r2SCAN run on TaTc (Pm-3m) finished: net spin moment = 0.0 Bohr magnetons per atom
DD-r2SCANH run on In2O11Si3Sn (P1) finished: calculated band gap = 5.8 eV
PBEsol run on Al3IrNb2 (P6_3/mmc) finished: volume per atom = 15 A^3/atom
HSE06 run on BiVO4 (Pbcn) finished: calculated direct gap Eg^dir = 3.73 eV, calculated SOC-corrected band gap = 3.49 eV
r2SCAN run on Li5Mg2Ag5 (C2/m), (31-3) surface finished: specific surface energy = 0.8 J/m²
r2SCAN shifted to the HSE06 gap run on CaAg2F8 (C2/c) finished: n(589 nm) at 11° from the a axis = 1.44, b-axis refractive index at 589 nm = 1.80, n (λ = 589 nm, E at 17° to c) = 1.88
r2SCAN+rVV10 run on BrCdS2Sb (C2/m), at 300 K finished: wavenumber below which vibrational modes carry 50% of the heat current = 37 cm^-1, wavenumber below which vibrational modes carry 90% of the heat current = 139 cm^-1
r2SCAN with spin–orbit coupling run on Ba2N2Zn (I4/mmm), hole carriers (remark: The undoped crystal's own electrons and holes change the coefficient by 10 μV/K or more up to 10¹⁸ per cm³ at 600 K and up to 10¹⁹ at 900 K, and the second set's often at heavier doping and lower temperature too. Those values, of which some even have their sign reversed, hang on the gap, and on giving electrons and holes the same relaxation time. r2SCAN usually makes a gap too narrow. HSE06 gives these bands a gap of 1.21 eV) finished: Seebeck coefficient S at T = 300 K and doping concentration 1e+18 cm⁻³ = 542 μV K⁻¹, Seebeck coefficient S at T = 300 K and doping concentration 1e+19 cm⁻³ = 350 μV K⁻¹, Seebeck coefficient S at T = 300 K and doping concentration 1e+20 cm⁻³ = 202 μV K⁻¹, Seebeck coefficient S at T = 300 K and doping concentration 1e+21 cm⁻³ = 99 μV K⁻¹
r2SCAN+rVV10 run on BaGe3S9Sr2 (P-1) finished: first-neighbor distance r(Ge–S) = 2.15 angstrom, first-neighbor distance r(Sr–S) = 2.93 angstrom, first-neighbor distance r(Ba–S) = 3.14 angstrom
MACE-MPA-0 (machine-learned potential) run on BaHgSb2Sr (Cmc2_1) finished: lowest optical phonon frequency at Γ (imaginary shown as negative) = 29.87 cm^-1
r2SCAN run on Ag2MgSrZn2 (P-3m1) finished: Zn quadrupolar coupling constant CQ (absolute value) = 13.4 MHz, highest Zn NQR frequency = 4.03 MHz
r2SCAN+rVV10 run on I41md NbAs(101) on P-4m2 HgCdTe2(001) [zincblende (100)] finished: shortest distance across the interface = 2.59 angstrom, interfacial dipole energy = -0.13 eV
r2SCAN run on Cl3Sc3Si (I4_132) finished: volume per atom = 21 A^3/atom
HSE06 run on CaMnF5 (P21/c) finished: calculated band gap = 4.0 eV
r2SCAN run on Pb3O(OH)2I2 (C2/m), (001) surface, ending in I over Pb, from the bulk band edges finished: surface ionization potential = 5.9 eV
r2SCAN run on BiP6Y5 (C2/m) finished: shear modulus G = 61.1 GPa, elastic modulus = 149 GPa, Poisson's ratio = 0.22, volumetric mass density = 4.97 g cm⁻³, bulk modulus (K) = 88.7 GPa, universal anisotropy index A^U = 0.48